Computed values

compound	symmetry	method	result
Ti6GeSi2	P-62m	r2SCAN meta-GGA	resistivity times mean free path along worst axis 50.9 ×10⁻¹⁶ Ω m²
monoclinic Sc3Au2Ga4	C2/m	r2SCAN meta-GGA	resistivity times mean free path along worst axis 32.1 ×10⁻¹⁶ Ω m²
PtAu2Zn2	Cmmm	r2SCAN meta-GGA	resistivity times mean free path along worst axis 15.3 ×10⁻¹⁶ Ω m²
monoclinic Ag5Sn2	C2/c	r2SCAN meta-GGA	resistivity times mean free path along worst axis 18.8 ×10⁻¹⁶ Ω m²
tetragonal Ta5Nb4V	P4/mmm	r2SCAN meta-GGA	resistivity times mean free path along worst axis 14.9 ×10⁻¹⁶ Ω m²
monoclinic Ti4W2C3S3	C2/c	r2SCAN meta-GGA	resistivity times mean free path along worst axis 32.7 ×10⁻¹⁶ Ω m²
tetragonal CrAm2O4	I4/mmm	r2SCAN+U	resistivity times mean free path along worst axis 582 ×10⁻¹⁶ Ω m²
Ba8Pd4Pt	R-3m	r2SCAN meta-GGA	resistivity times mean free path along worst axis 47.8 ×10⁻¹⁶ Ω m²; spin polarisation of current -30 %
tetragonal VRuRhGe	I-4m2	r2SCAN meta-GGA	resistivity times mean free path along worst axis 30.2 ×10⁻¹⁶ Ω m²; spin polarisation of current -11 %
orthorhombic BaMgGa3	Cmcm	r2SCAN meta-GGA	resistivity times mean free path along worst axis 38.5 ×10⁻¹⁶ Ω m²
Sr5Ga2	C2/c	r2SCAN meta-GGA	resistivity times mean free path along worst axis 103 ×10⁻¹⁶ Ω m²; spin polarisation of current 71 %
tetragonal Sc2Ni2Sn	P4/mbm	r2SCAN meta-GGA	resistivity times mean free path along worst axis 18.4 ×10⁻¹⁶ Ω m²
rhombohedral ZrFe3	R-3m	r2SCAN meta-GGA	resistivity times mean free path along worst axis 24.1 ×10⁻¹⁶ Ω m²; spin polarisation of current 12 %
monoclinic Sc6SbP2Se3	C2/m	r2SCAN meta-GGA	resistivity times mean free path along worst axis 41.3 ×10⁻¹⁶ Ω m²
tetragonal ScMgIrPd	P4mm	r2SCAN meta-GGA	resistivity times mean free path along worst axis 32.5 ×10⁻¹⁶ Ω m²
orthorhombic Ti3Sn	Pmmn	r2SCAN meta-GGA	resistivity times mean free path along worst axis 49.2 ×10⁻¹⁶ Ω m²
tetragonal Sr2Ag3Sn4Ge	P-4m2	r2SCAN meta-GGA	resistivity times mean free path along worst axis 78.8 ×10⁻¹⁶ Ω m²
orthorhombic Mg2Ni3Ga4	Fmmm	r2SCAN meta-GGA	resistivity times mean free path along worst axis 16.3 ×10⁻¹⁶ Ω m²; spin polarisation of current 5 %
tetragonal La2Ag	I4/mmm	r2SCAN meta-GGA	resistivity times mean free path along worst axis 22.8 ×10⁻¹⁶ Ω m²; spin polarisation of current -18 %
monoclinic Mg8Pd2Si	C2/m	r2SCAN meta-GGA	resistivity times mean free path along worst axis 19.7 ×10⁻¹⁶ Ω m²
orthorhombic FeRh2Pt5	Fmmm	r2SCAN meta-GGA	resistivity times mean free path along worst axis 8.61 ×10⁻¹⁶ Ω m²; spin polarisation of current 9 %
orthorhombic Sc3SiC3	Cmcm	r2SCAN meta-GGA	resistivity times mean free path along worst axis 74.2 ×10⁻¹⁶ Ω m²
monoclinic Sr6PtN	C2/m	r2SCAN+rVV10	resistivity times mean free path along worst axis 53.5 ×10⁻¹⁶ Ω m²; spin polarisation of current 12 %
orthorhombic Gd2YMg3Rh2Pd	Amm2	r2SCAN meta-GGA	resistivity times mean free path along worst axis 28.9 ×10⁻¹⁶ Ω m²